crystal; symmetry; method; g(E_F) [per eV per atom]
Sc4TiZn5; P4/mmm; r2SCAN; 0.67
hexagonal Rh3Sr5; P6_3/mcm, No. 193; r2SCAN; 0.50
tetragonal Al4Ge2RhY2; I4/mmm, No. 139; r2SCAN; 0.22
trigonal BGe6V10; P-31m, No. 162; r2SCAN; 0.63
Zr6GaSn; Pm-3; r2SCAN; 0.89
Ca3MgGa; Pm-3m; r2SCAN; 0.64
ZrNi6Ga; P4/mmm; r2SCAN; 0.53
monoclinic La6SeSi2Te3; C2/m, No. 12; r2SCAN+rVV10; 0.39
MoNi12Al3; P4/mmm; r2SCAN; 0.43
monoclinic P2SnTe3Y6; C2/m, No. 12; r2SCAN+rVV10; 0.36
cubic BaPd4Sn12; Im-3, No. 204; r2SCAN; 0.42
HfZrCS; P63mc; r2SCAN; 0.16
orthorhombic Ag3CaIn3Y2; Amm2, No. 38; r2SCAN; 0.48
cubic AgPd2Te4; Fd-3m, No. 227; r2SCAN+rVV10; 0.59
rhombohedral F6SbZn; R-3, No. 148; r2SCAN; 0.30
trigonal Au6Ca2In; P-3m1, No. 164; r2SCAN; 0.29